Computed values

Within PBE, KBi2CuS4 in Cmc21 is found to have a magnetic moment of 0.00 μB per formula unit.

wurtz-stannite Ag2CdGeS4 was studied in HSE06+D3, where its magnetic moment equals 0.00 μB per formula unit.

Within r²SCAN+rVV10, Nd2InNbO7 in Imma, #74 (remark: 4f moments left out) is found to have a total magnetic moment of 0.00 μB/formula unit.

Within PBE, L10 CoPt in P4/mmm, #123 is found to have a total magnetic moment of 2.29 μB per formula unit.

CaIBr in P3m1, #156 was studied in PBE, where its magnetic moment per formula unit equals 0.00 μB.

Within HSE06, ilmenite-type NiTiO3 (remark: not the ground state) is found to have a M_tot per f.u. of 2.0 μB.

Na3AgMgTeO6 in C2, #5 was studied in r2SCAN, where its total moment μ_tot equals 0.00 μB per formula unit.

Ni2PtF8 in C2/m, #12 was studied in LDA+U (remark: not the ground state), where its total moment μ_tot equals 4.00 μB per formula unit.

Sr2Co3Ge in R-3m was studied in PBEsol (remark: another spin order may be lower), where its total spin moment equals 2.21 μB per formula unit.

Within r2SCAN, Mg4Pt5ZnGe5 in Pnma is found to have a net magnetic moment of 0.00 μB per formula unit.

ZnCo3Fe8O16 in P-4m2, #115 was studied in r²SCAN+U, where its net moment equals 31.00 μB/formula unit.

NiIrSi2 in Pmc2_1, #26 was studied in r2SCAN, where its total magnetic moment per formula unit equals 0.00 μB.

ErMnGe in Pnma, #62 was studied in r2SCAN (remark: 4f moments left out), where its net moment equals 0.00 μB/formula unit.

HfTi4Mo3 in R-3m was studied in r2SCAN (remark: the magnetic order is undecided), where its magnetic moment equals 0.00 μB/formula unit.

Within HSE06, hexagonal perovskite CsVCl3 (remark: not the ground state) is found to have a magnetic moment of 3.0 μB/formula unit.

Within HSE06, PuCoC2 in Amm2, #38 (remark: other calculations of this phase find no net moment) is found to have a total magnetic moment of 5.00 μB/formula unit.

WBi in P-4m2, #115 was studied in r²SCAN+rVV10, where its M_tot per f.u. equals 0.00 μB.

Within r²SCAN+rVV10, IrSbP in P2_12_12, #18 is found to have a total magnetic moment per formula unit of 0.00 μB.

Fe2Ni5Pt4 in C2/m, #12 was studied in r2SCAN, where its total magnetic moment equals 11.57 μB per formula unit.

Within PBE+U, Ni2PbSn2O8 in R-3m, #166 is found to have a magnetic moment of 0.00 μB/formula unit.

La2MgHfO6 in P21/c was studied in HSE06, where its magnetic moment equals 0.00 μB per formula unit.

Within OFR2, CoPtCu5 in Cm (remark: another spin order may be lower) is found to have a M_tot per f.u. of 1.62 μB.

Ti2ReIr2CoAl2 in P-4m2, #115 was studied in LDA (VWN), where its magnetic moment per formula unit equals 0.00 μB.

MnCo2 in Fd-3m was studied in r2SCAN, where its total spin moment equals 7.44 μB per formula unit.

rhombohedral DyOF was studied in WC (remark: other calculations of this phase find no net moment), where its magnetic moment per formula unit equals 5.00 μB.

Ca3Fe2O7 in Cmc2_1, #36 was studied in r2SCAN (remark: the magnetic order is undecided), where its total spin moment equals 0.00 μB/formula unit.

Within r2SCAN, ScZrTc2 in Fm-3m, #225 is found to have a net magnetic moment of 0.00 μB per formula unit.

Within r²SCAN+U, NiMnTcO4 in Imma, #74 is found to have a total spin moment per formula unit of 0.00 μB.

Within LDA, FeB in Cmcm is found to have a M_tot per f.u. of 1.06 μB.

Within r²SCAN+rVV10, Sc2Sn2O7 in P2_1/m, #11 is found to have a total magnetic moment per formula unit of 0.00 μB.

Within r2SCAN, LaSnO in P4/nmm, #129 is found to have a total moment μ_tot of 0.00 μB per formula unit.

γ-TiAl in P4/mmm was studied in PBEsol, where its M_tot per f.u. equals 0.00 μB.